Simulation summary

Q: What does r²SCAN give for Au2CdSnS3Se in Cm, #8?
A: The computed min. direct gap is 0.817 eV.

Task: estimate the v2-sregTM result for ordered Mg0.5Zn0.5Hf0.5Ti0.5N2 in P2/m, #10 ((001) in-plane biaxial strain of +1.2%).
Answer: computed min. direct gap 1.019 eV

Q: What does CAM-B3LYP give for indium niobium oxide (InNbO4) in P2/c, #13?
A: The computed min. direct gap is 8.173 eV.

Q: What does GW (G0W0@PBE) give for Si3As4 in P-43m, #215?
A: The computed min. direct gap is 0.853 eV.

Q: What does PBEsol give for AgAlGeO4 in I-4, #82?
A: The computed min. direct gap is 1.000 eV.

Q: What does DD-RSH-CAM give for CaSnSi2O7 in C2, #5?
A: The computed min. direct gap is 7.781 eV.

Q: What does HSE06+D3 give for CCl2F3I in Cmce, #64?
A: The computed min. direct gap is 3.528 eV and the direction-averaged hole mass mh (harmonic mean) is 1.597 m_0.

Task: estimate the HSE06+D3(BJ) result for alpha-Bi2SeO5 in Aem2, #39 ((010) in-plane biaxial strain of +4.5%).
Answer: computed min. direct gap 4.390 eV

Task: estimate the mBJ result for ordered Hg0.5Zn0.5Se in P6_3mc, #186.
Answer: computed min. direct gap 0.953 eV

Q: What does r²SCAN give for Rb2TeCl4Br2 in I4/mmm, #139 (uniaxially strained by +1.6% along [110], zero transverse strain)?
A: The computed min. direct gap is 2.763 eV.

Task: estimate the HSE06 result for half-Heusler TiPtGe ((110) in-plane biaxial strain of -1.5%).
Answer: computed min. direct gap 2.500 eV

Task: estimate the HSE06+D3(BJ) result for C12H14Cl4N4O2Pt in P-1, #2 (at p = 4.5 GPa).
Answer: computed min. direct gap 2.723 eV

Q: What does r²SCAN give for ordered InTa0.5Nb0.5O4 in P2, #3?
A: The computed min. direct gap is 4.082 eV.

Task: estimate the evGW@r²SCAN result for beryllium cadmium telluride (BeCd3Te4) in I-42m, #121.
Answer: computed min. direct gap 2.341 eV

Q: What does HSE06 give for the (110) surface of potassium sodium antimonide (KNa2Sb) in Fm-3m, #225 (10.9 Å thick film)?
A: The computed min. direct gap is 0.994 eV.
In the lab, KNa2Sb (cubic, AlCu2Mn type, Fm-3m) shows a band gap of 1.0 eV (p-type).

Q: What does r²SCAN+rVV10 give for the (010) surface of potassium gold chloride (K5AuCl4) in C2/m, #12 (4.4 Å thick film)?
A: The computed min. direct gap is 4.084 eV.